Computed values

NbVWMo$_{2}$ (No. 11) / r²SCAN / number of electrons in occupied 4d states per Mo atom 5.2 / normalized first moment of the occupied Mo 4d projected density of states about E$_{F}$ -2.43 eV
La$_{2}$IrZn$_{3}$Ge$_{4}$ (No. 115) / r²SCAN / number of electrons in occupied 5d states per La atom 2.3 / normalized first moment of the occupied La 5d projected density of states about E$_{F}$ -2.79 eV / number of electrons in occupied 4f states per La atom 0.2 / normalized first moment of the occupied La 4f projected density of states about E$_{F}$ -1.73 eV / number of electrons in occupied 5d states per Ir atom 8.2 / normalized first moment of the occupied Ir 5d projected density of states about E$_{F}$ -2.54 eV
Nd$_{2}$Ir$_{3}$Ge$_{5}$ (No. 72) / r²SCAN / number of electrons in occupied 5d states per Nd atom 2.3 / normalized first moment of the occupied Nd 5d projected density of states about E$_{F}$ -2.87 eV / number of electrons in occupied 5d states per Ir atom 8.1 / normalized first moment of the occupied Ir 5d projected density of states about E$_{F}$ -3.20 eV / number of electrons in occupied 4s states per Ge atom 1.4 / normalized first moment of the occupied Ge 4s projected density of states about E$_{F}$ -9.26 eV
ThCo2As2 (P4/nmm) / r²SCAN / number of electrons in occupied 6d states per Th atom 2.9 / number of electrons in occupied 5f states per Th atom 0.7 / normalized first moment of the occupied Th 5f projected density of states about E$_{F}$ -1.78 eV / number of electrons in occupied 3d states per Co atom 7.9 / normalized first moment of the occupied Co 3d projected density of states about E$_{F}$ -1.84 eV / number of electrons in occupied 4s states per As atom 1.5
CaNiRuGe$_{2}$ (No. 119) / r²SCAN / number of electrons in occupied 3d states per Ni atom 8.9 / normalized first moment of the occupied Ni 3d projected density of states about E$_{F}$ -2.20 eV / number of electrons in occupied 4d states per Ru atom 7.6 / normalized first moment of the occupied Ru 4d projected density of states about E$_{F}$ -2.58 eV / number of electrons in occupied 4s states per Ge atom 1.5 / normalized first moment of the occupied Ge 4s projected density of states about E$_{F}$ -9.26 eV
Ti2NiPdCu2In2 (P-4m2) / r²SCAN / number of electrons in occupied 3d states per Cu atom 9.7 / normalized first moment of the occupied Cu 3d projected density of states about E$_{F}$ -3.38 eV / number of electrons in occupied 5s states per In atom 1.2 / normalized first moment of the occupied In 5s projected density of states about E$_{F}$ -6.72 eV / number of electrons in occupied 5p states per In atom 2.8 / normalized first moment of the occupied In 5p projected density of states about E$_{F}$ -3.24 eV
Rb$_{2}$Y$_{2}$PaTe$_{6}$ (No. 12) / r2SCAN+rVV10 / number of electrons in occupied 4p states per Rb atom 6.0 / DOS-weighted average of E − E$_{VBM}$ over occupied Rb 4p states -11.92 eV / number of electrons in occupied 4d states per Y atom 1.8 / number of electrons in occupied 6d states per Pa atom 2.5 / number of electrons in occupied 5f states per Pa atom 1.8 / DOS-weighted average of E − E$_{VBM}$ over occupied Pa 5f states -0.72 eV
C$_{15}$H$_{13}$F$_{2}$NO$_{4}$ (No. 2) / r2SCAN+rVV10 / number of electrons in occupied 2p states per C atom 2.6 / DOS-weighted average of E − E$_{VBM}$ over occupied C 2p states -5.00 eV / number of electrons in occupied 1s states per H atom 0.7 / DOS-weighted average of E − E$_{VBM}$ over occupied H 1s states -5.22 eV / number of electrons in occupied 2p states per O atom 4.4 / DOS-weighted average of E − E$_{VBM}$ over occupied O 2p states -4.08 eV
Sr$_{3}$Fe$_{2}$WO$_{9}$ (No. 12) / r2SCAN+U / number of electrons in occupied 3d states per Fe atom 5.7 / DOS-weighted average of E − E$_{VBM}$ over occupied Fe 3d states -5.55 eV / number of electrons in occupied 5d states per W atom 3.0 / DOS-weighted average of E − E$_{VBM}$ over occupied W 5d states -5.11 eV / number of electrons in occupied 2p states per O atom 5.1 / DOS-weighted average of E − E$_{VBM}$ over occupied O 2p states -2.77 eV
RuSb2Te (Immm) / r2SCAN+rVV10 / number of electrons in occupied 4d states per Ru atom 7.6 / normalized first moment of the occupied Ru 4d projected density of states about E$_{F}$ -2.42 eV / number of electrons in occupied 5s states per Sb atom 1.7 / normalized first moment of the occupied Sb 5s projected density of states about E$_{F}$ -9.30 eV / number of electrons in occupied 5p states per Sb atom 3.2 / normalized first moment of the occupied Sb 5p projected density of states about E$_{F}$ -3.00 eV
CsIO$_{3}$ (No. 31) / r²SCAN / number of electrons in occupied 5p states per Cs atom 6.0 / DOS-weighted average of E − E$_{VBM}$ over occupied Cs 5p states -6.20 eV / number of electrons in occupied 5p states per I atom 2.3 / DOS-weighted average of E − E$_{VBM}$ over occupied I 5p states -4.85 eV / number of electrons in occupied 2p states per O atom 5.0 / DOS-weighted average of E − E$_{VBM}$ over occupied O 2p states -2.03 eV
AgRhMo2O8 (P-3m1) / r²SCAN / number of electrons in occupied 2p states per O atom 4.8 / DOS-weighted average of E − E$_{VBM}$ over occupied O 2p states -3.74 eV
Hf$_{2}$Cr$_{4}$Zn$_{3}$C$_{3}$ (No. 15) / r²SCAN / number of electrons in occupied 2p states per C atom 3.3 / normalized first moment of the occupied C 2p projected density of states about E$_{F}$ -4.38 eV
FrAm(SO$_{4}$)$_{2}$ (No. 2) / r²SCAN / number of electrons in occupied 6d states per Am atom 1.1 / DOS-weighted average of E − E$_{VBM}$ over occupied Am 6d states -5.90 eV / number of electrons in occupied 5f states per Am atom 6.2 / DOS-weighted average of E − E$_{VBM}$ over occupied Am 5f states -0.62 eV / number of electrons in occupied 3p states per S atom 1.2 / DOS-weighted average of E − E$_{VBM}$ over occupied S 3p states -7.67 eV
Ba$_{2}$PtAu$_{6}$Zn (No. 12) / r²SCAN / number of electrons in occupied 3d states per Zn atom 10 / normalized first moment of the occupied Zn 3d projected density of states about E$_{F}$ -7.63 eV
CuTaF$_{6}$ (No. 12) / r2SCAN+rVV10 / number of electrons in occupied 3d states per Cu atom 9.8 / DOS-weighted average of E − E$_{VBM}$ over occupied Cu 3d states -0.57 eV / number of electrons in occupied 5d states per Ta atom 2.0 / DOS-weighted average of E − E$_{VBM}$ over occupied Ta 5d states -7.87 eV / number of electrons in occupied 2p states per F atom 5.5 / DOS-weighted average of E − E$_{VBM}$ over occupied F 2p states -6.53 eV
Cs$_{2}$GeO$_{3}$ (No. 14) / r²SCAN / number of electrons in occupied 5p states per Cs atom 5.9 / DOS-weighted average of E − E$_{VBM}$ over occupied Cs 5p states -7.00 eV / number of electrons in occupied 4s states per Ge atom 0.6 / DOS-weighted average of E − E$_{VBM}$ over occupied Ge 4s states -7.20 eV / number of electrons in occupied 4p states per Ge atom 1.0 / DOS-weighted average of E − E$_{VBM}$ over occupied Ge 4p states -3.35 eV
Sc$_{4}$NiRh$_{2}$Au (No. 166) / r²SCAN / number of electrons in occupied 3d states per Sc atom 1.8 / normalized first moment of the occupied Sc 3d projected density of states about E$_{F}$ -2.44 eV / number of electrons in occupied 3d states per Ni atom 8.9 / normalized first moment of the occupied Ni 3d projected density of states about E$_{F}$ -1.99 eV / number of electrons in occupied 4d states per Rh atom 8.5 / normalized first moment of the occupied Rh 4d projected density of states about E$_{F}$ -2.76 eV
Pd$_{2}$Cu$_{2}$As (No. 15) / r²SCAN / number of electrons in occupied 4p states per As atom 3.6 / normalized first moment of the occupied As 4p projected density of states about E$_{F}$ -5.04 eV
SrLuSi$_{4}$N$_{7}$ (No. 186) / r²SCAN / number of electrons in occupied 5d states per Lu atom 1.4 / DOS-weighted average of E − E$_{VBM}$ over occupied Lu 5d states -3.26 eV / number of electrons in occupied 4f states per Lu atom 14 / DOS-weighted average of E − E$_{VBM}$ over occupied Lu 4f states -2.37 eV / number of electrons in occupied 3p states per Si atom 1.1 / DOS-weighted average of E − E$_{VBM}$ over occupied Si 3p states -5.07 eV
W6Mo2Cr (Fmmm) / r²SCAN / number of electrons in occupied 5d states per W atom 4.9 / normalized first moment of the occupied W 5d projected density of states about E$_{F}$ -3.17 eV / number of electrons in occupied 4d states per Mo atom 5.3 / normalized first moment of the occupied Mo 4d projected density of states about E$_{F}$ -3.19 eV / number of electrons in occupied 3d states per Cr atom 5.1 / normalized first moment of the occupied Cr 3d projected density of states about E$_{F}$ -2.26 eV
CsUNpO$_{6}$ (No. 74) / r2SCAN+U / number of electrons in occupied 5p states per Cs atom 6.0 / DOS-weighted average of E − E$_{VBM}$ over occupied Cs 5p states -7.67 eV / number of electrons in occupied 6d states per U atom 1.7 / DOS-weighted average of E − E$_{VBM}$ over occupied U 6d states -3.99 eV / number of electrons in occupied 5f states per U atom 2.4 / DOS-weighted average of E − E$_{VBM}$ over occupied U 5f states -2.71 eV
Sr$_{3}$Mg$_{4}$Si$_{4}$ (No. 71) / r²SCAN / number of electrons in occupied 3p states per Si atom 4.2 / normalized first moment of the occupied Si 3p projected density of states about E$_{F}$ -2.29 eV
KYCdTe3 (Cmcm) / r2SCAN+rVV10 / number of electrons in occupied 3p states per K atom 6.0 / DOS-weighted average of E − E$_{VBM}$ over occupied K 3p states -14.02 eV / number of electrons in occupied 4d states per Y atom 1.9 / number of electrons in occupied 4d states per Cd atom 10 / DOS-weighted average of E − E$_{VBM}$ over occupied Cd 4d states -8.58 eV / number of electrons in occupied 5s states per Te atom 1.8